Calculated properties

r2SCAN meta-GGA run on neodymium silver arsenide (NdAgAs2) in Pnma, #62 (remark: metallic, and in good metals electrons carry most of the heat) finished: Pugh's ratio B/G = 1.75, longitudinal sound velocity = 4.33 km s⁻¹, transverse sound velocity = 2.46 km s⁻¹, v_m = 2.74 km s⁻¹, Θ_D = 291 K, minimum lattice thermal conductivity = 0.66 W/(m·K)
r2SCAN+U run on β-CrPO4 in Cmcm finished: Pugh's ratio B/G = 1.50, longitudinal sound velocity = 8.00 km s⁻¹, transverse sound velocity = 4.75 km s⁻¹, v_m = 5.26 km s⁻¹, Θ_D = 720 K, minimum lattice thermal conductivity = 2.1 W/(m·K)
r2SCAN+rVV10 run on barium strontium silver arsenide (BaSrAg2As2) in P-3m1, #164 finished: Pugh's ratio B/G = 1.55, longitudinal sound velocity = 4.05 km s⁻¹, transverse sound velocity = 2.38 km s⁻¹, v_m = 2.64 km s⁻¹, Θ_D = 266 K, minimum lattice thermal conductivity = 0.56 W/(m·K)
r2SCAN meta-GGA run on chromium gallium arsenide (Cr6GaAs) in R-3, #148 (remark: metallic, and in good metals electrons carry most of the heat) finished: Pugh's ratio B/G = 1.55, longitudinal sound velocity = 5.02 km s⁻¹, transverse sound velocity = 2.96 km s⁻¹, v_m = 3.28 km s⁻¹, Θ_D = 400 K, minimum lattice thermal conductivity = 1.0 W/(m·K)
r2SCAN+rVV10 run on C20H16N4O16Pr2 in P-1, #2 finished: Pugh's ratio B/G = 2.71, longitudinal sound velocity = 4.85 km s⁻¹, transverse sound velocity = 2.42 km s⁻¹, v_m = 2.71 km s⁻¹, Θ_D = 375 K, minimum lattice thermal conductivity = 1.2 W/(m·K)
r2SCAN meta-GGA run on silver platinum fluoride (AgPtF5) in C2/c, #15 finished: Pugh's ratio B/G = 2.71, longitudinal sound velocity = 3.05 km s⁻¹, transverse sound velocity = 1.52 km s⁻¹, v_m = 1.70 km s⁻¹, Θ_D = 202 K, minimum lattice thermal conductivity = 0.54 W/(m·K)
r2SCAN meta-GGA run on AsO8Sc2V in I-4m2, #119 finished: Pugh's ratio B/G = 2.55, longitudinal sound velocity = 7.79 km s⁻¹, transverse sound velocity = 3.95 km s⁻¹, v_m = 4.43 km s⁻¹, Θ_D = 582 K, minimum lattice thermal conductivity = 1.7 W/(m·K)
r2SCAN meta-GGA run on scandium titanium arsenide (Sc5TiAs6) in C2/m, #12 (remark: metallic, and in good metals electrons carry most of the heat) finished: Pugh's ratio B/G = 1.51, longitudinal sound velocity = 6.03 km s⁻¹, transverse sound velocity = 3.58 km s⁻¹, v_m = 3.96 km s⁻¹, Θ_D = 435 K, minimum lattice thermal conductivity = 1.0 W/(m·K)
r2SCAN meta-GGA run on Ta2NiZn3 intermetallic in P6_3/mmc, #194 (remark: metallic, and in good metals electrons carry most of the heat) finished: Pugh's ratio B/G = 1.76, longitudinal sound velocity = 5.13 km s⁻¹, transverse sound velocity = 2.92 km s⁻¹, v_m = 3.24 km s⁻¹, Θ_D = 400 K, minimum lattice thermal conductivity = 1.0 W/(m·K)
r2SCAN meta-GGA run on Mg3Ni4Sn2 in P-3m1 (remark: metallic, and in good metals electrons carry most of the heat) finished: Pugh's ratio B/G = 2.24, longitudinal sound velocity = 5.08 km s⁻¹, transverse sound velocity = 2.69 km s⁻¹, v_m = 3.00 km s⁻¹, Θ_D = 364 K, minimum lattice thermal conductivity = 0.96 W/(m·K)
r2SCAN meta-GGA run on LaNi4Cu intermetallic in P-6m2, #187 (remark: metallic, and in good metals electrons carry most of the heat) finished: Pugh's ratio B/G = 2.37, longitudinal sound velocity = 5.08 km s⁻¹, transverse sound velocity = 2.64 km s⁻¹, v_m = 2.96 km s⁻¹, Θ_D = 363 K, minimum lattice thermal conductivity = 0.98 W/(m·K); vs experiment: LaNi4Cu (Haucke compound, P6/mmm): Debye temperature 337.4 K (polycrystal, calorimetric, low-temperature calorimetry)
r2SCAN meta-GGA run on calcium palladium arsenide (CaPdAs) in I4_1md, #109 (remark: metallic, and in good metals electrons carry most of the heat) finished: Pugh's ratio B/G = 2.77, longitudinal sound velocity = 4.59 km s⁻¹, transverse sound velocity = 2.27 km s⁻¹, v_m = 2.55 km s⁻¹, Θ_D = 273 K, minimum lattice thermal conductivity = 0.66 W/(m·K)
r2SCAN meta-GGA run on BaAg2InGe in Imm2 (remark: metallic, and in good metals electrons carry most of the heat) finished: Pugh's ratio B/G = 2.24, longitudinal sound velocity = 3.45 km s⁻¹, transverse sound velocity = 1.83 km s⁻¹, v_m = 2.04 km s⁻¹, Θ_D = 208 K, minimum lattice thermal conductivity = 0.46 W/(m·K)
r2SCAN meta-GGA run on LaTaNbGe2 in I-4m2 (remark: metallic, and in good metals electrons carry most of the heat) finished: Pugh's ratio B/G = 2.18, longitudinal sound velocity = 4.69 km s⁻¹, transverse sound velocity = 2.50 km s⁻¹, v_m = 2.80 km s⁻¹, Θ_D = 303 K, minimum lattice thermal conductivity = 0.71 W/(m·K)
r2SCAN+rVV10 run on BiFS in Pnma, #62 finished: Pugh's ratio B/G = 1.40, longitudinal sound velocity = 3.60 km s⁻¹, transverse sound velocity = 2.18 km s⁻¹, v_m = 2.41 km s⁻¹, Θ_D = 270 K, minimum lattice thermal conductivity = 0.63 W/(m·K)
r2SCAN+rVV10 run on Li2ReCl6 in R-3 finished: Pugh's ratio B/G = 1.63, longitudinal sound velocity = 3.09 km s⁻¹, transverse sound velocity = 1.79 km s⁻¹, v_m = 1.99 km s⁻¹, Θ_D = 214 K, minimum lattice thermal conductivity = 0.48 W/(m·K)
r2SCAN+rVV10 run on potassium silver selenide (KAgSe) in P4/nmm, #129 finished: Pugh's ratio B/G = 2.23, longitudinal sound velocity = 3.32 km s⁻¹, transverse sound velocity = 1.76 km s⁻¹, v_m = 1.96 km s⁻¹, Θ_D = 199 K, minimum lattice thermal conductivity = 0.44 W/(m·K)
r2SCAN+U run on CoRh2GeO6 in R3 finished: Pugh's ratio B/G = 2.30, longitudinal sound velocity = 7.14 km s⁻¹, transverse sound velocity = 3.75 km s⁻¹, v_m = 4.19 km s⁻¹, Θ_D = 575 K, minimum lattice thermal conductivity = 1.7 W/(m·K)
r2SCAN meta-GGA run on Sr2Ir2Al intermetallic in Immm, #71 (remark: metallic, and in good metals electrons carry most of the heat) finished: Pugh's ratio B/G = 2.23, longitudinal sound velocity = 3.97 km s⁻¹, transverse sound velocity = 2.11 km s⁻¹, v_m = 2.35 km s⁻¹, Θ_D = 247 K, minimum lattice thermal conductivity = 0.57 W/(m·K)
r2SCAN meta-GGA run on zirconium niobium oxide (Zr3NbO) in Pm-3m, #221 (remark: metallic, and in good metals electrons carry most of the heat) finished: Pugh's ratio B/G = 2.30, longitudinal sound velocity = 5.80 km s⁻¹, transverse sound velocity = 3.04 km s⁻¹, v_m = 3.40 km s⁻¹, Θ_D = 386 K, minimum lattice thermal conductivity = 0.96 W/(m·K)
r2SCAN+U run on strontium scandium molybdenum oxide (Sr2ScMoO6) in P2_1/c, #14 finished: Pugh's ratio B/G = 1.99, longitudinal sound velocity = 7.12 km s⁻¹, transverse sound velocity = 3.90 km s⁻¹, v_m = 4.35 km s⁻¹, Θ_D = 552 K, minimum lattice thermal conductivity = 1.5 W/(m·K)
r2SCAN meta-GGA run on FeNi2 in C2/m (remark: metallic, and in good metals electrons carry most of the heat) finished: Pugh's ratio B/G = 2.40, longitudinal sound velocity = 5.97 km s⁻¹, transverse sound velocity = 3.09 km s⁻¹, v_m = 3.46 km s⁻¹, Θ_D = 463 K, minimum lattice thermal conductivity = 1.4 W/(m·K)
r2SCAN+rVV10 run on Mn2SnS6 in C2/m finished: Pugh's ratio B/G = 1.60, longitudinal sound velocity = 4.22 km s⁻¹, transverse sound velocity = 2.46 km s⁻¹, v_m = 2.73 km s⁻¹, Θ_D = 300 K, minimum lattice thermal conductivity = 0.69 W/(m·K)
r2SCAN+rVV10 run on palladium iridium selenide (PdIrSe4) in P2/m, #10 (remark: metallic, and in good metals electrons carry most of the heat) finished: Pugh's ratio B/G = 2.17, longitudinal sound velocity = 3.67 km s⁻¹, transverse sound velocity = 1.96 km s⁻¹, v_m = 2.19 km s⁻¹, Θ_D = 240 K, minimum lattice thermal conductivity = 0.57 W/(m·K)
r2SCAN meta-GGA run on Ca3Mg2Al4 intermetallic in C2/m, #12 (remark: metallic, and in good metals electrons carry most of the heat) finished: Pugh's ratio B/G = 1.22, longitudinal sound velocity = 6.51 km s⁻¹, transverse sound velocity = 4.07 km s⁻¹, v_m = 4.48 km s⁻¹, Θ_D = 462 K, minimum lattice thermal conductivity = 0.98 W/(m·K)
r2SCAN meta-GGA run on Ca4Cu2Al3 intermetallic in C2/m, #12 (remark: metallic, and in good metals electrons carry most of the heat) finished: Pugh's ratio B/G = 1.64, longitudinal sound velocity = 4.78 km s⁻¹, transverse sound velocity = 2.77 km s⁻¹, v_m = 3.08 km s⁻¹, Θ_D = 317 K, minimum lattice thermal conductivity = 0.69 W/(m·K)
r2SCAN meta-GGA run on Ca3HfPt4 intermetallic in P4/mmm, #123 (remark: metallic, and in good metals electrons carry most of the heat) finished: Pugh's ratio B/G = 2.77, longitudinal sound velocity = 3.51 km s⁻¹, transverse sound velocity = 1.74 km s⁻¹, v_m = 1.95 km s⁻¹, Θ_D = 212 K, minimum lattice thermal conductivity = 0.52 W/(m·K)
r2SCAN meta-GGA run on yttrium scandium zirconium nitride (YSc2ZrN4) in R3m, #160 (remark: metallic, and in good metals electrons carry most of the heat) finished: Pugh's ratio B/G = 1.34, longitudinal sound velocity = 8.76 km s⁻¹, transverse sound velocity = 5.36 km s⁻¹, v_m = 5.92 km s⁻¹, Θ_D = 764 K, minimum lattice thermal conductivity = 2.0 W/(m·K)
r2SCAN+rVV10 run on C4H9N9O5 in P-1, #2 finished: Pugh's ratio B/G = 2.14, longitudinal sound velocity = 4.70 km s⁻¹, transverse sound velocity = 2.52 km s⁻¹, v_m = 2.82 km s⁻¹, Θ_D = 408 K, minimum lattice thermal conductivity = 1.3 W/(m·K)
r2SCAN meta-GGA run on TaRhIrPt intermetallic in Pmmm, #47 (remark: metallic, and in good metals electrons carry most of the heat) finished: Pugh's ratio B/G = 1.86, longitudinal sound velocity = 5.33 km s⁻¹, transverse sound velocity = 2.98 km s⁻¹, v_m = 3.32 km s⁻¹, Θ_D = 401 K, minimum lattice thermal conductivity = 1.0 W/(m·K)
r2SCAN meta-GGA run on ZrNiRhCu intermetallic in Pmmm, #47 (remark: metallic, and in good metals electrons carry most of the heat) finished: Pugh's ratio B/G = 2.32, longitudinal sound velocity = 5.59 km s⁻¹, transverse sound velocity = 2.92 km s⁻¹, v_m = 3.27 km s⁻¹, Θ_D = 404 K, minimum lattice thermal conductivity = 1.1 W/(m·K)
r2SCAN+U run on magnesium zinc nickel oxide (Mg2ZnNiO4) in P2/m, #10 finished: Pugh's ratio B/G = 1.70, longitudinal sound velocity = 7.90 km s⁻¹, transverse sound velocity = 4.54 km s⁻¹, v_m = 5.04 km s⁻¹, Θ_D = 712 K, minimum lattice thermal conductivity = 2.1 W/(m·K)